Within DFT (r2SCAN), ScZr₃Mn₂Al₆ [P3m1] is found to have a cell volume V (12 atoms) of 210.6 Å³.
HfTiPd [P4/nmm] was studied in HISS+SOC, where its cell volume V equals 105.7 Å³ and its number of formula units Z equals 2.
Li₄ZrO₄ [P4̄3m] was studied in r2SCANh, where its cell volume V equals 91.89 Å³ and its number of formula units Z equals 1.
Tl2ZrCl4Br2 [C2/m] was studied in hybrid DFT (HSE06), where its cell volume V equals 590.2 Å³, its number of atoms in the cell equals 18 and its volume per atom equals 32.79 Å³.
EuRh₂As₂ [I4/mmm] was studied in MACE-MPA-0 (machine-learned potential), where its cell volume V (10 atoms) equals 199.1 Å³ and its volume per atom equals 19.91 Å³.
YCo₂B₂ [C2/c] was studied in DFT (r2SCAN), where its cell volume V equals 235.4 Å³, its number of formula units Z equals 4 and its volume per atom equals 11.77 Å³.
ScInN2 [P-4m2] was studied in rSCAN, where its cell volume V equals 60.02 Å³ and its number of formula units Z equals 1.
Lu2Ir3Si5 [Ibam] was studied in DFT (r2SCAN), where its cell volume V equals 645.2 Å³, its number of formula units Z equals 4 and its volume per atom equals 16.13 Å³.
Cu₂HgHfS₄ [I4̄2m] was studied in DFT-PBE, where its cell volume V equals 347.4 Å³, its number of formula units Z equals 2 and its volume per atom equals 21.71 Å³.
Within DFT (r2SCAN), PrO(NO₃) [P6̄2c] is found to have a cell volume V of 452.5 Å³ and a number of atoms in the cell of 36.
Within PET-OMAD-S (machine-learned potential), PbTi₂HfS₆ [P4/mmm] is found to have a cell volume V of 193.7 Å³ and a number of formula units Z of 1.
Within r2SCAN+rVV10, CsCaICl₂ [Cmcm] is found to have a cell volume V of 690.4 Å³, a number of atoms in the cell of 20 and a volume per atom of 34.52 Å³.
Na₃CuI₄ [R3̄m] was studied in PET-MAD-S 1.6 (machine-learned potential), where its cell volume V (hexagonal axes, 24 atoms) equals 723.6 Å³ and its volume per atom equals 30.15 Å³.
Ta₃Pb [I4̄2m] was studied in DFT-PBEsol, where its cell volume V (Z = 8) equals 629.0 Å³.
Within HSEsol, HfZr₄ [I4/m] is found to have a cell volume V of 226.1 Å³ and a number of atoms in the cell of 10.
simple cubic Sn was studied in PET-MAD-S 1.6 (machine-learned potential), where its cell volume V equals 28.61 Å³, its number of atoms in the cell equals 1 and its volume per atom equals 28.61 Å³.
TaZn₃ [P6̄m2] was studied in DFT-PBEsol, where its cell volume V equals 60.87 Å³, its number of formula units Z equals 1 and its volume per atom equals 15.22 Å³.
Within PBE+D4, Rb₂CaH₂Cl₂ [P4/mmm] is found to have a cell volume V of 209.1 Å³, a number of formula units Z of 1 and a volume per atom of 29.88 Å³.
Within r2SCAN+rVV10, GaTaO₄ [Pnc2] is found to have a cell volume V of 126.6 Å³ and a number of formula units Z of 2.
Rb₂GaNpS₅ [Cmc2₁] was studied in r2SCAN+rVV10, where its cell volume V equals 1022 Å³, its number of formula units Z equals 4 and its volume per atom equals 28.40 Å³.
Within DFT-PBEsol, RhAl₇ [P4/mmm] is found to have a cell volume V of 121.8 Å³, a number of atoms in the cell of 8 and a volume per atom of 15.22 Å³.
Within DFT (r2SCAN), Cu₈Ni₄Fe₃AlS₁₆ [P4̄] is found to have a cell volume V of 561.0 Å³ and a number of atoms in the cell of 32.
Al₅As₃Se₃ [Pmm2] was studied in DFT (r2SCAN), where its cell volume V equals 264.7 Å³ and its number of formula units Z equals 1.
Within DFT (r2SCAN), Th₂AsPTe₂ [P4̄m2] is found to have a cell volume V (6 atoms) of 163.2 Å³.